Computed values

| compound | symmetry | method | result |
|---|---|---|---|
| MgNiSn | P4/nmm | r²SCAN | ρλ figure of merit along the worst transport axis 12.6 ×10⁻¹⁶ Ω m² |
| ScMn2GeC | Cmcm | r²SCAN | ρλ figure of merit along the worst transport axis 74.4 ×10⁻¹⁶ Ω m² |
| SrAgZn2 | Pmn2_1 | r²SCAN | ρλ figure of merit along the worst transport axis 52.0 ×10⁻¹⁶ Ω m² |
| PdAg3 | Pmmn | r²SCAN | ρλ figure of merit along the worst transport axis 11.9 ×10⁻¹⁶ Ω m² |
| Hg3SnH4 | P-1 | r²SCAN | ρλ figure of merit along the worst transport axis 28.8 ×10⁻¹⁶ Ω m² |
| MoRh3Zn2 | P4/mmm | r²SCAN | ρλ figure of merit along the worst transport axis 14.1 ×10⁻¹⁶ Ω m² |
| TaPt12Sn3 | P4/mmm | r²SCAN | ρλ figure of merit along the worst transport axis 77.2 ×10⁻¹⁶ Ω m² |
| La2Pd4Al3Ge | P-4m2 | r²SCAN | ρλ figure of merit along the worst transport axis 33.4 ×10⁻¹⁶ Ω m² |
| Pr3Pd6Sb5 | Pmmn | r²SCAN | ρλ figure of merit along the worst transport axis 36.9 ×10⁻¹⁶ Ω m² |
| Sc3Co4Al | Pmmm | r²SCAN | ρλ figure of merit along the worst transport axis 35.7 ×10⁻¹⁶ Ω m² |
| Sr2InN | P21/m | r²SCAN+rVV10 | ρλ figure of merit along the worst transport axis 825 ×10⁻¹⁶ Ω m² |
| NiHfTe | Cmcm | r²SCAN+rVV10 | ρλ figure of merit along the worst transport axis 392 ×10⁻¹⁶ Ω m² |
| ScWSi | Pnma | r²SCAN | ρλ figure of merit along the worst transport axis 34.8 ×10⁻¹⁶ Ω m² |
| ScBeB4 | Pbam | r²SCAN | ρλ figure of merit along the worst transport axis 44.4 ×10⁻¹⁶ Ω m² |
| TaMnRuPt | Pmmm | r²SCAN | ρλ figure of merit along the worst transport axis 101 ×10⁻¹⁶ Ω m² |
| La6P2N | P21/c | r²SCAN+rVV10 | ρλ figure of merit along the worst transport axis 51.2 ×10⁻¹⁶ Ω m²; spin polarization of the current -12 % |
| Zr2MnZn6 | P-3m1 | r²SCAN | ρλ figure of merit along the worst transport axis 31.7 ×10⁻¹⁶ Ω m² |
| Y2RhP | Amm2 | r²SCAN | ρλ figure of merit along the worst transport axis 273 ×10⁻¹⁶ Ω m² |
| Y2CoAl4Ge2 | I4/mmm | r²SCAN | ρλ figure of merit along the worst transport axis 121 ×10⁻¹⁶ Ω m² |
| BiSc4Te3 | Cmmm | r²SCAN+rVV10 | ρλ figure of merit along the worst transport axis 15.9 ×10⁻¹⁶ Ω m² |
| ThCrB4 | Pbam | r²SCAN | ρλ figure of merit along the worst transport axis 60.3 ×10⁻¹⁶ Ω m² |
| NiPt5Cu6 | Immm | r²SCAN | ρλ figure of merit along the worst transport axis 11.2 ×10⁻¹⁶ Ω m²; spin polarization of the current 19 % |
| Sr8InGa2 | Imm2 | r²SCAN | ρλ figure of merit along the worst transport axis 130 ×10⁻¹⁶ Ω m²; spin polarization of the current 98 % |
| YPt2Ga2 | I4/mmm | r²SCAN | ρλ figure of merit along the worst transport axis 15.7 ×10⁻¹⁶ Ω m² |
| Cu5Zn | Amm2 | r²SCAN | ρλ figure of merit along the worst transport axis 9.29 ×10⁻¹⁶ Ω m² |
| vanadium digermanide (VGe2) | Fddd | r²SCAN | ρλ figure of merit along the worst transport axis 23.6 ×10⁻¹⁶ Ω m²; spin polarization of the current -28 % |
| Cu3Au3Zn2 | Immm | r²SCAN | ρλ figure of merit along the worst transport axis 14.6 ×10⁻¹⁶ Ω m² |
| Ca6Au5Zn | Immm | r²SCAN | ρλ figure of merit along the worst transport axis 13.2 ×10⁻¹⁶ Ω m² |
| FeCo3 | Imma | r²SCAN | ρλ figure of merit along the worst transport axis 11.5 ×10⁻¹⁶ Ω m²; spin polarization of the current 61 % |
| Co4Au2Si7 | C2/m | r²SCAN | ρλ figure of merit along the worst transport axis 33.2 ×10⁻¹⁶ Ω m² |
| YZn17Al | R3m | r²SCAN | ρλ figure of merit along the worst transport axis 19.4 ×10⁻¹⁶ Ω m² |
| V4Mn5Ru | P4/mmm | r²SCAN | ρλ figure of merit along the worst transport axis 21.0 ×10⁻¹⁶ Ω m²; spin polarization of the current 30 % |